First-principles data

DFT-r2SCAN run on VMnIr₆ [P4/mmm, No. 123] finished: log moment slope with log volume = 1.17, hydrostatic bulk modulus = 314 GPa
DFT-r2SCAN run on Zr2NiAl [P21/m] finished: unscreened plasma energy of free electrons = 2.99 eV, least unscreened plasma energy over polarisations = 2.18 eV, lowest plasmon = 16.13 eV, sunlight absorbed by an opaque piece = 44 %, daylight through a 10 nm film = 23 %, width of hyperbolic range = 0.00 eV
DFT-r2SCAN run on Ag2S2O7 [P-1], (010) surface, ending in O over O, from the bulk band edges finished: surface ionization energy = 7.4 eV
DFT-r2SCAN run on K2AgPbF8 [P-1] finished: effective density of valence states at 300 K = 6.2e+20 per cm³, distance to the next valence band of its spin = 0.83 eV, distance to the valence top of the other spin = 0.74 eV
r2SCAN with spin–orbit coupling run on C₄H₈Cl₂GeO₂ [C2/c, No. 15], holes finished: Seebeck coefficient at 600 K (doping 1e+18 per cm³) = 750 μV/K, Seebeck coefficient at 600 K (doping 1e+19 per cm³) = 552 μV/K, Seebeck coefficient at 600 K (doping 1e+20 per cm³) = 355 μV/K, Seebeck coefficient at 600 K (doping 1e+21 per cm³) = 162 μV/K
DFT-PBEsol run on NiP [Cmcm, No. 63] (remark: without LO-TO splitting) finished: highest zone-center phonon = 313 cm⁻¹
r2SCAN+rVV10 run on Pb₃SnTe₄ [Pmn2₁, No. 31] finished: electron mass (along b) = 0.35 m_e, electron mass (along a) = 0.44 m_e, electron mass (along c) = 3.5 m_e
r2SCAN+rVV10 run on C₁₄H₁₀BrMnN₂O₃S [P1̄, No. 2] finished: field gradient Vzz (Mn) = 4.51 ×10²¹ V/m², field gradient's asymmetry (Mn) = 0.36, quadrupole coupling size (Mn) = 36.0 MHz, highest NQR line (Mn) = 10.5 MHz, field gradient Vzz (S) = -21.7 ×10²¹ V/m², field gradient's asymmetry (S) = 0.85
DFT-r2SCAN run on LaSnSi [Cmcm, No. 63] finished: resistivity times mean free path along worst axis = 86.9 ×10⁻¹⁶ Ω m²
DFT-r2SCAN run on Mg₄InGa [P4/mmm, No. 123] finished: plasma frequency = 5.32 eV, rms Fermi velocity = 7.96 ×10⁵ m/s, resistivity times mean free path = 14.6 ×10⁻¹⁶ Ω m², lowest plasma frequency = 4.90 eV, highest plasma frequency = 5.52 eV, resistivity times mean free path along best axis = 13.6 ×10⁻¹⁶ Ω m²
DFT-r2SCAN run on Sc₃Pd₄Ag [R3̄m, No. 166] finished: unscreened plasma energy of free electrons = 5.15 eV, least unscreened plasma energy over polarisations = 5.09 eV, lowest plasmon = 10.05 eV, plasmonic quality −ε1/ε2 at 633 nm = 0.29, sunlight absorbed by an opaque piece = 39 %, daylight through a 10 nm film = 48 %
DFT-r2SCAN run on Y₂RhGa₈ [P4/mmm, No. 123] finished: field gradient Vzz (Y) = -0.84 ×10²¹ V/m², field gradient's asymmetry (Y) = 0.00, field gradient Vzz (Rh) = -0.74 ×10²¹ V/m², field gradient's asymmetry (Rh) = 0.00